Ni5Zn4Al (P4/mmm) | r2SCAN | bulk modulus K 171 GPa
Mg<sub>4</sub>GaSn (P4/mmm) | PET-MAD-S 1.6 (machine-learned potential) | bulk modulus K 44 GPa
In<sub>3</sub>AsSe<sub>2</sub>S (Pmn2<sub>1</sub>) | r2SCAN+rVV10 | bulk modulus K 31 GPa
ZrMoN (P4/nmm) | PBEsol | bulk modulus K 263 GPa
Sc<sub>2</sub>CoIn (P4/mmm) | r2SCAN | bulk modulus K 85 GPa
YPt<sub>4</sub>Al<sub>3</sub> (R-3m) | r2SCAN | bulk modulus K 148 GPa
Mg<sub>3</sub>Ag<sub>3</sub>Ga<sub>2</sub> (P-62m) | r2SCAN | bulk modulus K 67 GPa
Hf<sub>4</sub>Pd<sub>5</sub>Sn<sub>4</sub> (P-43m) | r2SCAN | bulk modulus K 140 GPa
Fe<sub>3</sub>SnGe (R-3m) | r2SCAN | bulk modulus K 96 GPa
Ca4V3O7 (R-3m) | r2SCAN+U | bulk modulus K 144 GPa
CrPt2Cu (I4/mmm) | r2SCAN | bulk modulus K 207 GPa
Ba<sub>3</sub>Pd<sub>3</sub>Ga (C2/m) | r2SCAN | bulk modulus K 30 GPa